First-principles data

| formula | space group | case | method | remark | result |
|---|---|---|---|---|---|
| BaCo₀.₂₅Mg₀.₇₅F₄ | No. 36 | configurationally random alloy | r2SCAN+U | - | E_mix 0.5 meV per atom; interaction parameter Ω 0.016 eV per shared site; mass density 4.67 g/cm^3; unit-cell volume increase over the Vegard value 0.0 % |
| Mo0.762V0.238Si2 | P6222 | random alloy | r2SCAN meta-GGA | - | E_mix -2.9 meV per atom; interaction parameter Ω -0.049 eV per shared site; net magnetic spin moment μ_spin 0.00 μB per atom; mass density 5.97 g/cm^3; unit-cell volume increase over the Vegard value 0.1 % |
| ZnSn0.625Si0.375As2 | I-42d | random alloy | r2SCAN+rVV10 | - | E_mix 10.9 meV per atom; interaction parameter Ω 0.186 eV per shared site; mass density 5.29 g/cm^3; unit-cell volume increase over the Vegard value 0.0 % |
| Zr₂Se₀.₂₅S₀.₇₅ | No. 58 | configurationally random alloy | r2SCAN meta-GGA | - | E_mix 6.8 meV per atom; interaction parameter Ω 0.109 eV per shared site; mass density 6.57 g/cm^3; unit-cell volume increase over the Vegard value 0.1 % |
| Nb₀.₇₅Ta₂.₂₅B₄ | No. 71 | configurationally random alloy | r2SCAN meta-GGA | - | E_mix -1.8 meV per atom; interaction parameter Ω -0.022 eV per shared site; mass density 11.93 g/cm^3; unit-cell volume increase over the Vegard value 0.0 % |
| Zr₀.₇₅Th₀.₂₅Ge₂ | No. 63 | configurationally random alloy | r2SCAN meta-GGA | - | E_mix 50.2 meV per atom; interaction parameter Ω 0.803 eV per shared site; mass density 7.64 g/cm^3; unit-cell volume increase over the Vegard value 0.8 % |
| Ta₂V₀.₅Fe₀.₅O₆ | No. 136 | configurationally random alloy | r2SCAN+U | - | E_mix 0.0 meV per atom; interaction parameter Ω 0.002 eV per shared site; net magnetic spin moment μ_spin 0.00 μB per atom; mass density 8.12 g/cm^3; unit-cell volume increase over the Vegard value 0.0 % |
| Cu₂Zn₀.₂₅Fe₀.₇₅SnS₄ | No. 121 | configurationally random alloy | r2SCAN meta-GGA | - | E_mix -0.3 meV per atom; interaction parameter Ω -0.014 eV per shared site; net magnetic spin moment μ_spin 0.00 μB per atom; mass density 4.55 g/cm^3; unit-cell volume increase over the Vegard value -0.1 % |
| BaMo₀.₂₅Zr₀.₇₅O₃ | No. 221 | configurationally random alloy | r2SCAN+U | - | E_mix -1.5 meV per atom; interaction parameter Ω -0.040 eV per shared site; net magnetic spin moment μ_spin 0.00 μB per atom; mass density 6.33 g/cm^3; unit-cell volume increase over the Vegard value 0.3 % |
| Pb₀.₇₄₃Ge₀.₂₅₇Te | No. 225 | configurationally random alloy | r2SCAN+rVV10 | The cell didn't keep the structure that is given, since the atoms of one kind of site moved 0.10 Å together, so its values are those of a distorted form | E_mix 20.2 meV per atom; interaction parameter Ω 0.212 eV per shared site; mass density 7.62 g/cm^3; unit-cell volume increase over the Vegard value 2.2 % |
| SrCuTe₀.₅S₀.₅F | No. 129 | configurationally random alloy | r2SCAN meta-GGA | The cell didn't keep the structure that is given, since its atoms moved up to 1.4 Å from their sites, so its values are those of a distorted form | E_mix 12.1 meV per atom; interaction parameter Ω 0.194 eV per shared site; mass density 5.45 g/cm^3; unit-cell volume increase over the Vegard value 2.1 % |
| Sr2V0.125Ti0.875O4 | I4/mmm | random alloy | r2SCAN+U | - | E_mix -1.0 meV per atom; interaction parameter Ω -0.066 eV per shared site; net magnetic spin moment μ_spin 0.00 μB per atom; mass density 5.02 g/cm^3; unit-cell volume increase over the Vegard value 0.0 % |
| Cu₁.₇₅Au₀.₂₅O | No. 224 | configurationally random alloy | r2SCAN meta-GGA | - | E_mix -4.6 meV per atom; interaction parameter Ω -0.063 eV per shared site; mass density 7.33 g/cm^3; unit-cell volume increase over the Vegard value 0.1 % |
| Sc2.5Zr2.5Sn3 | P63/mcm | random alloy | r2SCAN meta-GGA | - | E_mix 15.3 meV per atom; interaction parameter Ω 0.098 eV per shared site; mass density 6.29 g/cm^3; unit-cell volume increase over the Vegard value -0.4 % |
| Ba₀.₇₅Sr₀.₂₅Cu₂O₂ | No. 141 | configurationally random alloy | r2SCAN meta-GGA | - | E_mix 2.2 meV per atom; interaction parameter Ω 0.059 eV per shared site; mass density 5.90 g/cm^3; unit-cell volume increase over the Vegard value 0.1 % |
| LaRuPt | No. 227 | configurationally random alloy | r2SCAN meta-GGA | - | E_mix -54.2 meV per atom; interaction parameter Ω -0.325 eV per shared site; mass density 12.44 g/cm^3; unit-cell volume increase over the Vegard value -0.4 % |